compound; symmetry; functional; remark; result; measured
InSb3O6; Ia-3, #206; r²SCAN+rVV10; -; "ρ_calc 5.74 g/cm³; energy above the lowest-energy combination of other phases 269 meV per atom; cohesion energy 4.11 eV/atom"; -
SiO2; I-42d, #122; DFT (r2SCAN); -; "ρ_calc 2.232 g/cm³; avg. NN distance r_NN 1.613 Å; unit-cell edge length a 4.945 Å; unit cell dimension c 7.313 Å; min. NN distance for Si 1.613 Å"; "a = 5.07, c = 7.17 Å (β-cristobalite); SiO2 (phase not stated): density = 2.65 g/cm³ (crystalline)"
Ti3MnN4; Pm-3m, #221; DFT (r2SCAN); -; "ρ_calc 5.60 g/cm³; energy above the lowest-energy combination of other phases 5 meV per atom; cohesion energy 6.16 eV/atom; DOS at E_F 0.38 per eV per atom"; -
BeMgSi2As4; I-4, #82; DFT (r2SCAN); -; "ρ_calc 3.82 g/cm³; energy above the lowest-energy combination of other phases 47 meV per atom; cohesion energy 3.60 eV/atom"; -
CaF2; I4/mmm, #139; DFT (r2SCAN); -; "ρ_calc 3.67 g/cm³; energy above the lowest-energy combination of other phases 381 meV per atom; cohesion energy 5.14 eV/atom"; "CaF2 (Fm-3m): cohesive energy = 1549 kJ/mol (atomization energy of the solid); CaF2 (cubic, Fm-3m): density = 3.18 g/cm³ (293 K)"
Na2ZnSnO4; I-42m; DFT (r2SCAN); -; "ρ_calc 4.26 g/cm³; energy above the lowest-energy combination of other phases 169 meV per atom; cohesion energy 3.95 eV/atom"; -
Hf2SiN4; Fd-3m; DFT (r2SCAN); -; "ρ_calc 9.08 g/cm³; energy above the lowest-energy combination of other phases 257 meV per atom; cohesion energy 6.64 eV/atom; DOS at E_F 0.11 per eV per atom"; -
Cs2GeSe3; C2/m, #12; r²SCAN+rVV10; -; "ρ_calc 4.31 g/cm³; energy above the lowest-energy combination of other phases -33 meV per atom; cohesion energy 3.36 eV/atom"; Cs2GeSe3 (monoclinic): density = 4.248 g/cm³ (X-ray density)
a-Si17.6Al10.9Zr6.7O64.9; -; r²SCAN+rVV10; a learned potential made the glass; "volumetric mass density 3.107 g/cm³; tensile modulus 91.6 GPa; mean coordination of the cations 4.45; average bond distance 1.797 Å; formation energy per atom (E_form) -3.14 eV/atom"; -
CaNb2O21P6; C2/m, #12; DFT (r2SCAN); -; ρ_calc 2.83 g/cm³; -
CoNdSi2; Cmcm, #63; DFT (r2SCAN); -; "ρ_calc 6.29 g/cm³; energy above the lowest-energy combination of other phases -20 meV per atom; DOS at E_F 0.47 per eV per atom"; -
Fe2Sr2O5; Fmmm, #69; r²SCAN+U; -; "ρ_calc 4.94 g/cm³; energy above the lowest-energy combination of other phases 27 meV per atom"; -
ZnNiTiP3O12; R3c, #161; r²SCAN+U; -; ρ_calc 3.55 g/cm³; -
a-Hf–Sr–O–N (32.6 at.% Hf, 4.4 at.% Sr, 49.8 at.% O and 13.2 at.% N); -; r²SCAN+rVV10; a learned potential made the glass; "volumetric mass density 9.107 g/cm³; tensile modulus 141.033 GPa; mean coordination of the cations 6.211; average bond distance 2.188 Å; formation energy per atom (E_form) -3.249 eV/atom"; -
Mo3Sc2O12; R-3c, #167; DFT (r2SCAN); -; "ρ_calc 2.91 g/cm³; energy above the lowest-energy combination of other phases -65 meV per atom; cohesion energy 6.12 eV/atom"; -
a-Sn26.6Ge5.4Ga1.7O66.4; -; r²SCAN+rVV10; a learned potential made the glass; "volumetric mass density 6.178 g/cm³; tensile modulus 113.150 GPa; mean coordination of the cations 5.615; average bond distance 2.028 Å; formation energy per atom (E_form) -1.721 eV/atom"; -